Calculated properties

* In5AtBr4 (C2/m): r2SCAN+rVV10 shifted to the HSE06 gap calculated absorption threshold measured from the band-gap energy 0.25 eV, threshold energy for direct absorption of 10 per micrometer 2.15 eV, α_dir(589 nm) 8.0 per μm, theoretical maximum power conversion efficiency of a 0.5 μm thick solar cell from direct absorption 24.7 %
* rhombohedral La2Mg2Co15 (#166): DFT (r2SCAN) ΔHf 0.1 eV/atom
* LaInS2 (R-3m): optB88-vdW cell volume per atom 29 Å³/atom
* monoclinic CsBePuS3 (#11): r2SCAN+rVV10 energy above the convex hull 60 meV/atom, cohesive energy per atom 4.59 eV/atom, density 4.83 g/cm³, formation energy E_f calculated with spin–orbit coupling (SOC) -1.644 eV/atom
* tetragonal In2AlP3 (#119): r2SCAN + spin-orbit coupling intrinsic Saa(900 K) -410 μV/K
* trigonal ordered Ba0.5Ca0.5ZnGe (#164), neutral antisite Ca on the Ba sublattice, 24-atom supercell, elemental reference states: PET-OMAD-S (machine-learned potential) formation energy 0.1 eV
* orthorhombic BaMgTe2 (#63): SOGGA calculated direct band gap 1.358 eV
* trigonal Zr6CuTe2 (#157): SG4 electronic density of states near the Fermi level (within about 0.4 eV) 0.717 states/eV per atom